r2SCAN + SOC gives the copper niobium oxide Cu$_2$Nb$_8$O$_{21}$ (C2/m, #12) (remark: The undoped crystal's own electrons and holes change the coefficient by 10 μV/K or more up to 10¹⁸ per cm³ at 600 K and up to 10¹⁹ at 900 K, and the second set's often at heavier doping and lower temperature too. Those values, of which some even have their sign reversed, hang on the gap, and on giving electrons and holes the same relaxation time. r2SCAN usually makes a gap too narrow. HSE06 gives these bands a gap of 2.09 eV; The holes are so heavy that they may hop rather than move in bands, which the calculation assumes) a Seebeck coefficient S of the undoped material in its most conductive direction at 600 K of -856 uV/K, a Seebeck coefficient S of the undoped material in its most conductive direction at 900 K of -588 uV/K, a thermopower S at 600 K (undoped, direction of second-highest electrical conductivity) of -517 uV/K and an intrinsic Seebeck coefficient along the least conductive principal axis at 900 K of -321 uV/K.
r2SCAN predicts that As1 Sc4 Te3 (Cmmm, #65) has a phonon contribution to the Helmholtz free energy (T = 50 K) of 27 meV/atom, a phonon contribution to the Helmholtz free energy (T = 100 K) of 22 meV/atom, a phonon contribution to the Helmholtz free energy (T = 200 K) of 0.0 meV/atom, a phonon contribution to the Helmholtz free energy (T = 298 K) of -32 meV/atom, a phonon contribution to the Helmholtz free energy (T = 600 K) of -177 meV/atom and a phonon contribution to the Helmholtz free energy (T = 1000 K) of -427 meV/atom.
r2SCAN+U and HSE06 predicts that F5 Mn6 O7 (Cm, #8) has an electronic contribution to the dielectric constant of 4.53, an ionic dielectric constant ε$_{ion}$ of 5.84, a RI of 2.13, a birefringence Δn of 0.550, an optical reflectivity at photon energies below E$_g$ of 0.130 and an electronic contribution to the polarizability of 25.5 Å³ per formula unit.
r2SCAN predicts that U2RhC2 (I4/mmm) has an imaginary part of the interband dielectric function at 3 eV of 18 and an imaginary part of the interband dielectric function at 5 eV of 8.4.
r2SCAN with HSE06 band edges gives Ho on CdS(0001) (remark: this method failed a lab check: a barrier's change between two contacts on one III–V crystal; this method failed a lab check: a barrier's change between two nitrides or other such compounds on Si or Ge; 4f levels left out) an E$_c$ − E$_F$ at the interface of -0.46 eV and an E$_F$ − E$_v$ at the interface of 2.62 eV.
r2SCAN gives intermetallic Ag$_2$AuZn$_2$ (Immm, #71) a reflectivity (450 nm) of 69 %, a reflectivity (550 nm) of 71 %, a reflectivity (633 nm) of 75 % and a reflectivity (650 nm) of 77 %.
HSE06 gives the lead cadmium selenide PbCd$_4$Se$_5$ (I$\bar{4}$, #82) a softest optical mode frequency at q = 0 (negative if unstable) of 43.81 cm-1.
PBEsol gives Ti2CoZn (P4/mmm) a volume per atom of 13.8 Å³ per atom.
r2SCAN+rVV10 gives a SrMg$_2$N$_2$ (0001)/In$_2$Se$_3$ (10$\bar{1}$0) junction an interface separation energy of 0.82 J/m², a shortest interatomic distance across the interface of 2.16 Å and an interface dipole potential step ΔV of -1.92 eV.
r2SCAN gives intermetallic PdAg$_3$ (I4/mmm, #139) a reflectivity (450 nm) of 51 %, a reflectivity (550 nm) of 56 %, a reflectivity (633 nm) of 63 % and a reflectivity (650 nm) of 64 %.
r2SCAN predicts that the lithium gadolinium phosphide Li$_3$GdP$_2$ (P$\bar{3}$m1, #164) has a ΔE to next VB (same spin) of 0.06 eV.
r2SCAN+D3(BJ) predicts that the magnesium telluride MgTe (R$\bar{3}$m, #166) (-2% uniaxial strain along [11-20]) has an E$_{strain}$ of 1.536 meV/atom and an applied uniaxial stress (σ > 0 for tension) of -0.753 GPa.
SG4 predicts that the lanthanum scandium zirconium phosphide LaScZr$_2$P$_4$ (P2$_1$/m, #11) (2 + 2 superlattice) has a DOS near E$_F$ (about ±0.4 eV) of 0.339 states/eV per atom.
r2SCAN gives a (001)-oriented surface of rubidium cobalt fluoride Rb$_2$CoF$_4$ (I4/mmm, #139) a surface IP of 2.99 eV.
r2SCAN with HSE06 band edges predicts that the point defect As$_\text{O}$ in hafnium zirconium oxide HfZrO$_4$ (P2$_1$, #4) (site 2a at 0.43 0.14 0.37) (remark: further charges may be stable) has an ε(3+/+) − E$_v$ of 2.51 eV, an E$_c$ − ε(3+/+) of 3.20 eV, an ε(+/0) − E$_v$ of 3.12 eV, an E$_c$ − ε(+/0) of 2.59 eV, an ε(0/−) − E$_v$ of 3.28 eV and an E$_c$ − ε(0/−) of 2.43 eV.
r2SCAN predicts that intermetallic Sr$_4$Pt$_3$Ag (Pmm2, #25) has an unscreened free-carrier plasma energy ħω_p of 3.28 eV, a smallest principal Drude plasma energy ħω_p of 2.56 eV, a position of the lowest plasmon resonance of 6.66 eV, a solar absorptance of an opaque sample of 55 %, a T$_{vis}$ of a 10 nm film of 35 % and a hyperbolic window width of 0.00 eV.
r2SCAN predicts that La2Mg4FeCu (Amm2) has a stiffness matrix element C$_{44}$ of 26.3 GPa, a stiffness matrix element C$_{55}$ of 27.7 GPa and a stiffness matrix element C$_{66}$ of 47.2 GPa.
r2SCAN gives the titanium molybdenum telluride Ti$_2$MoTe$_4$ (C2/m, #12) a magnetic moment per atom of 0.00 μB per atom.
HSE06 predicts that perovskite SrHfS$_3$ has a calculated band gap of 2.32 eV.
r2SCAN+rVV10 gives the potassium silver gold telluride K$_2$AgAuTe$_2$ (P$\bar{6}$m2, #187) a density of states at the Fermi energy including spin-orbit interaction of 0.008 per eV per atom.
r2SCAN+rVV10 predicts that Na3HoEr2Te6 (C2/m) (remark: 4f levels left out) has a convex hull distance ΔE$_{hull}$ of 0.0 meV/atom, a volumetric mass density of 6.04 g/cm³ and a SOC-corrected formation energy of -1.541 eV atom⁻¹.
r2SCAN gives CaY2Si2S8 (Cc) a Ca-projected mean phonon frequency of 142 cm-1, an Y-projected mean phonon frequency of 129 cm-1, a Si-projected mean phonon frequency of 404 cm-1 and a S-projected mean phonon frequency of 244 cm-1.
r2SCAN+rVV10 predicts that the lithium strontium antimonide LiSrSb (Pnma, #62) has a volumetric mass density of 4.41 g/cm³, a signed distance to the hull of all other phases (positive above) of -86 meV/atom and an E$_{coh}$ of 3.25 eV atom⁻¹.
r2SCAN gives intermetallic Y$_2$MnNi$_9$ (P4/mmm, #123) a heat of formation of -0.13 eV atom⁻¹.
HSE06 predicts that the point defect N$_\text{O}$ in hafnium zirconium oxide HfZr$_3$O$_8$ (I$\bar{4}$2m, #121) (site 8i at 0.25 0.25 0.85) (remark: further charges may be stable) has an ε(3+/+) − E$_v$ of 1.99 eV, an E$_c$ − ε(3+/+) of 3.85 eV, an ε(+/−) − E$_v$ of 2.46 eV and an E$_c$ − ε(+/−) of 3.38 eV.
BEEF-vdW gives the barium palladium hydride BaPdH$_2$ (R$\bar{3}$m, #166) a volume per atom of 21.1 Å³ per atom.
WC gives intermetallic MnAu$_5$ (Cmmm, #65) (on the lattice of MnPd5) a magnetic moment per atom of 0.69 μB per atom.
r2SCAN gives La2Ti3O9 (P-1) an O 2p PDOS per atom integrated over occupied states of 4.8 and a DOS-weighted average of E − E$_{VBM}$ over occupied O 2p states of -1.89 eV.
TASK gives the neutral point defect As$_\text{i}$ in Al7 As6 N1 (R3, #146) (42-atom cell) a cell spin magnetic moment of 1 μB and a largest local spin magnetic moment μ$_{spin}$ of 0.158 μB.
r2SCAN predicts that FeSi-type RuSi (-0.75% biaxial strain in the (111) plane) has an E$_{strain}$ of 2.198 meV/atom and a mean in-plane normal stress in the tension-positive convention of -3.635 GPa.
r2SCAN predicts that the strontium palladium silicide SrPdSi$_2$ (Cmcm, #63) has a real dielectric function ε$_1$(633 nm) of -2.8 and an ε$_2$ at 633 nm of 9.7.
LDA predicts that intermetallic Ni$_5$Al (P4/mmm, #123) has a heat of formation of -0.20 eV atom⁻¹.